DFT results

Formula & Symmetry & Theory & Theoretical bandgap energy [eV] \\
\hline
C$_2$ClFLa$_2$N$_4$ & Pm, no. 6 & revM06 & 6.2 \\
RuSi$_3$V$_{12}$ & Pmmm, no. 47 & r2SCAN & 0.0 \\